Computed values

When C10H13Cl3N4Ni in No. 9 is calculated with r2SCAN+rVV10, the Ni 3d orbital occupancy per atom is 8.3, the band center ε_3d − E_VBM of occupied Ni states is -2.36 eV, the C 2p orbital occupancy per atom is 2.7, the band center ε_2p − E_VBM of occupied C states is -5.39 eV, the N 2p orbital occupancy per atom is 3.8 and the band center ε_2p − E_VBM of occupied N states is -5.92 eV.

We ran r2SCAN+U on K5Pu3O12 in P-62m and found that its formation energy per atom is -2.42 eV atom⁻¹.

We ran r2SCAN+rVV10 with HSE06 band edges on cubic GaAs (110) covered by tetragonal CdSiAs2 (110) (remark: not checked against measurements) and found that its valence band offset of the film with respect to the substrate is -0.21 eV and its conduction band offset of the film with respect to the substrate is -0.06 eV.

We ran r²SCAN on BaS3 in Aea2 (+2.4% uniaxial strain along [010], other dimensions held) and found that its lowest q = 0 optical phonon frequency ν_opt (minus sign if imaginary) is 44.60 cm⁻¹, its mean electronic dielectric constant ε∞ is 4.431 and its directionally averaged long-wavelength refractive index is 2.105.